First-principles data

WC gives tetragonal K2CdCl2Br2 (space group I4/mmm) (fixed Rb2CdCl2Br2 cell) a minimum optical phonon frequency ω_min at the Γ point (imaginary modes negative) of 24.35 cm⁻¹. r2SCAN gives tetragonal Au5Ni (space group P4/mmm) (fixed Pt5Ni cell) a minimum optical phonon frequency ω_min at the Γ point (imaginary modes negative) of 53.38 cm⁻¹. r2SCAN gives Co2N (space group Pnnm) (+1.8% shear strain between [001] and [100]) a minimum optical phonon frequency ω_min at the Γ point (imaginary modes negative) of 119.5 cm⁻¹. r2SCAN predicts that PbFCl-type lanthanum fluoride selenide (space group P4/nmm) has a minimum optical phonon frequency ω_min at the Γ point (imaginary modes negative) of 81.77 cm⁻¹, a one-third of the trace of the high-frequency dielectric tensor of 5.846 and a directionally averaged long-wavelength refractive index of 2.418. PBEsol gives tetragonal ordered Mg0.2Cd0.8O (space group I-4) (-0.75% uniaxial strain parallel to [001]) a minimum optical phonon frequency ω_min at the Γ point (imaginary modes negative) of 77.28 cm⁻¹. r2SCAN+D3(BJ) gives orthorhombic BVO a minimum optical phonon frequency ω_min at the Γ point (imaginary modes negative) of 25.42 cm⁻¹, a one-third of the trace of the high-frequency dielectric tensor of 5.726 and a directionally averaged long-wavelength refractive index of 2.393. Experiment gives BiVO4 (Pbcn) a refractive index of 2.41 (pucherite, at 671 nm, least principal value). PET-OMat-S (machine-learned potential) gives orthorhombic Sc2Co2Zn (space group Immm) a minimum optical phonon frequency ω_min at the Γ point (imaginary modes negative) of 130.9 cm⁻¹. HSE06 gives tetragonal ordered In0.75Ga0.25P (space group P-4m2) a minimum optical phonon frequency ω_min at the Γ point (imaginary modes negative) of 64.08 cm⁻¹. HSE06 predicts that Au4Si (space group I-42m) (-4.5% uniaxial strain along [110], other dimensions held) has a minimum optical phonon frequency ω_min at the Γ point (imaginary modes negative) of 33.72 cm⁻¹. PET-MAD-S 1.6 (machine-learned potential) predicts that orthorhombic Ti6Cd2Cu (space group Fmmm) ([010] axis strained by +2.25%, remaining dimensions unchanged) has a minimum optical phonon frequency ω_min at the Γ point (imaginary modes negative) of 69.67 cm⁻¹. rVV10 gives trigonal Zr3SSe5 (space group P3m1) (external pressure of 2 GPa) a minimum optical phonon frequency ω_min at the Γ point (imaginary modes negative) of 27.84 cm⁻¹. PBEsol gives tetragonal AlBN2 (space group P-4m2) (biaxial ε_∥ = +2%, (001) plane) a minimum optical phonon frequency ω_min at the Γ point (imaginary modes negative) of 239.2 cm⁻¹, an average κ_L at 300 K of 92.67 W/mK, a 300 K lattice thermal conductivity (LTC) transverse to the c axis of 107.2 W/mK and an average lattice thermal conductivity of the isotopically pure crystal at 300 K of 95.01 W/mK. HSE06 gives monoclinic ordered Cd0.25Hg0.5Zn0.25S (space group Cm) (-1.5% uniaxial strain parallel to [100]) a minimum optical phonon frequency ω_min at the Γ point (imaginary modes negative) of 25.87 cm⁻¹. r2SCAN gives orthorhombic AgAl5 (space group Pmmm) a minimum optical phonon frequency ω_min at the Γ point (imaginary modes negative) of 84.79 cm⁻¹. PBEsol predicts that orthorhombic SrAg2GaAl (space group Imm2) has a minimum optical phonon frequency ω_min at the Γ point (imaginary modes negative) of 47.12 cm⁻¹. PBEsol gives HfNiCuIn (space group F-43m) a minimum optical phonon frequency ω_min at the Γ point (imaginary modes negative) of 131.6 cm⁻¹. r2SCAN gives tetragonal ruthenium sesquisilicide (space group I4/mmm) (fixed Ru2Al3 cell) (remark: doubtful: a missing or small moment may come from starting with too little spin, or none) a minimum optical phonon frequency ω_min at the Γ point (imaginary modes negative) of 35.16 cm⁻¹. HSE06 predicts that tetragonal ordered Cd0.25Mg0.75O (space group P-4m2) has a minimum optical phonon frequency ω_min at the Γ point (imaginary modes negative) of 94.54 cm⁻¹. rev-vdW-DF2 predicts that MnIr2Ga (space group Fm-3m) has a minimum optical phonon frequency ω_min at the Γ point (imaginary modes negative) of 140.9 cm⁻¹. r2SCAN+D3(BJ)-ATM gives tetragonal K2InF5 (space group P4/mmm) a minimum optical phonon frequency ω_min at the Γ point (imaginary modes negative) of -62.77 cm⁻¹, a one-third of the trace of the high-frequency dielectric tensor of 1.886, a directionally averaged long-wavelength refractive index of 1.373 and a n_e − n_o of 0.027. EAM (force field) gives hexagonal PtPd5 (space group P-6m2) a minimum optical phonon frequency ω_min at the Γ point (imaginary modes negative) of 35.91 cm⁻¹. SevenNet-0 (machine-learned potential) gives monoclinic VNbW2C2 (space group Pm) a minimum optical phonon frequency ω_min at the Γ point (imaginary modes negative) of 106.0 cm⁻¹. PBEsol predicts that orthorhombic ordered Hf0.25Zr0.5Ti0.25O2 (space group C222) has a minimum optical phonon frequency ω_min at the Γ point (imaginary modes negative) of 93.47 cm⁻¹, a one-third of the trace of the high-frequency dielectric tensor of 4.873 and a directionally averaged long-wavelength refractive index of 2.207. HSE06 predicts that tetragonal BaFe2SbAs (space group I4mm) (remark: doubtful: a missing or small moment may come from starting with too little spin, or none) has a minimum optical phonon frequency ω_min at the Γ point (imaginary modes negative) of 87.10 cm⁻¹.